HSE06+D3 run on krypton in Im3̄m, at a pressure of 1.5 GPa finished: volume = 41 Å³/atom
r2SCAN+U run on Mg₃₁NiO₃₂ in Pm3̄m finished: magnetisation = 0.039 T
r2SCAN+rVV10 run on Sb₃SeI₄Cl₃ in P3m1 finished: electrons per atom (filled shells, Sb 5s) = 2.0, band centre from the valence band top (filled shells, Sb 5s) = -7.90 eV, electrons per atom (filled shells, Sb 5p) = 2.3, electrons per atom (filled shells, Se 4p) = 4.4, band centre from the valence band top (filled shells, Se 4p) = -2.24 eV, electrons per atom (filled shells, I 5p) = 5.2
DFT-HSE06 run on ordered HgS₀.₂₅Se₀.₅Te₀.₂₅ in P2/m (remark: doubtful) finished: density of states within about 0.2 eV of the Fermi level = 0.390 states/eV per atom
DFT-r2SCAN run on Sc₆PdIn₃ in P2₁/m finished: mean Bader basin volume (Sc) = 13.8 Å³, mean Bader basin volume (Pd) = 34.1 Å³, mean Bader basin volume (In) = 34.5 Å³
PET-OMAD-S (machine-learned potential) run on WMoS4 in Pmmn (remark: doubtful: it includes the strain energy of another functional's geometry) finished: energy relative to the P-6m2 order with 0% unlike pairs = -3.352 meV/atom
r2SCAN+rVV10 run on CsCl-type ammonium fluoride finished: elastic constant (C11) = 97.3 GPa, elastic constant (C12) = 36.6 GPa, elastic constant (C44) = 25.6 GPa
DFT-PBEsol run on TiCoRuCu in F4̄3m finished: magnetic moment = 0.3 μB/atom